Simulation summary

Q: What does MACE-MPA-0 (machine-learned potential) give for In2NiAg2Cu7 [Pmm2]?
A: The volume of the unit cell (12 atoms) is 174.4 Å³.

Q: What does r²SCAN give for Y2TaNbO8 [C2, no. 5]?
A: The unit cell volume is 295.1 Å³ and the number of formula units Z is 2.

Q: What does PBEsol give for AlGa5P3As3 [Cm, no. 8]?
A: The conventional cell volume (24 atoms) is 513.4 Å³.

Task: estimate the r²SCAN+U+rVV10 result for CoSiC4O4F3 [Cmce, no. 64].
Answer: volume of the conventional unit cell (Z = 8) 1542 Å³

Task: estimate the PBEsol result for TaAu2 [P6222].
Answer: unit cell volume 154.8 Å³ and number of formula units Z 3

Task: estimate the r²SCAN result for CoCu7Al6 [R-3m, no. 166].
Answer: volume of the conventional unit cell (hexagonal axes) 520.8 Å³ and number of atoms in the cell 42

Task: estimate the PBEsol result for YScAuAg [F-43m].
Answer: volume of the conventional unit cell 334.7 Å³ and number of atoms in the cell 16

Q: What does r²SCAN give for CsLu2F7 [Cmmm, no. 65]?
A: The unit cell volume (Z = 2) is 337.2 Å³.

Task: estimate the r²SCAN+rVV10 result for Li2PbF6 (lithium hexafluoroplumbate(IV)) [P-31m, no. 162].
Answer: cell volume V 99.27 Å³ and number of formula units Z 1

Task: estimate the r²SCAN result for Sc2ZnSi2 [C2/m, no. 12].
Answer: unit cell volume 342.8 Å³, number of atoms in the cell 20 and volume per atom 17.14 Å³

Q: What does r²SCAN give for La2ZrIr3Ge4 [P-4m2, no. 115]?
A: The cell volume is 198.5 Å³ and the number of atoms in the cell is 10.

Q: What does optPBE-vdW give for ZnGa2GeN4 [Pmm2]?
A: The conventional cell volume (8 atoms) is 95.51 Å³ and the volume per atom is 11.94 Å³.

Q: What does r²SCAN give for Zr3Ta2N4 [P63/mmc, no. 194]?
A: The cell volume V is 224.8 Å³ and the number of formula units Z is 2.

Task: estimate the r²SCAN result for BaMg2AgSi [I4mm, no. 107].
Answer: conventional cell volume 251.4 Å³ and number of formula units Z 2

Task: estimate the PBEsol result for MgAl5 [P-62m, no. 189].
Answer: unit cell volume (Z = 1) 102.9 Å³ and volume per atom 17.15 Å³

Q: What does r²SCAN give for Pd4Sb [I4/m]?
A: The cell volume (10 atoms) is 159.3 Å³ and the volume per atom is 15.93 Å³.

Task: estimate the PBEsol result for Hf2O [Pnnm, no. 58].
Answer: cell volume (Z = 2) 89.69 Å³ and volume per atom 14.95 Å³

Task: estimate the MACE-MPA-0 (machine-learned potential) result for FeCoB2 [P21/m, no. 11].
Answer: volume of the unit cell 62.48 Å³ and number of formula units Z 2

Q: What does GFN1-xTB (tight binding) give for RuO2 [P42/mnm]?
A: The unit cell volume (6 atoms) is 63.36 Å³ and the volume per atom is 10.56 Å³.

Task: estimate the PET-OMat-S (machine-learned potential) result for CrIn2S4 [Imma].
Answer: cell volume 625.0 Å³ and number of atoms in the cell 28

Q: What does r²SCAN+rVV10 give for Rb2VSe3 [Cmcm]?
A: The unit cell volume (Z = 4) is 736.8 Å³.

Q: What does LDA give for Ti5TaSb2 [P-4m2, no. 115]?
A: The unit cell volume is 134.4 Å³ and the number of atoms in the cell is 8.

Task: estimate the HSE06+D3 result for SnH [R-3m, no. 166] (remark: doubtful: it relaxed to a cell whose proportions differ from the given one's by over 8%).
Answer: cell volume V (hexagonal axes) 250.8 Å³ and number of formula units Z 6

Q: What does MS0 give for Tl3SbS3 [R3m, no. 160]?
A: The unit cell volume (hexagonal axes) is 618.8 Å³ and the number of formula units Z is 3.